{"formula": "Zr2MgNa2Se6", "sg": "C2/m", "xc": "r2SCAN+rVV10", "mean net atomic charge of Na from Bader analysis [e]": 0.86, "mean net atomic charge of Mg from Bader analysis [e]": 1.69, "mean net atomic charge of Zr from Bader analysis [e]": 2.09, "mean net atomic charge of Se from Bader analysis [e]": -1.26}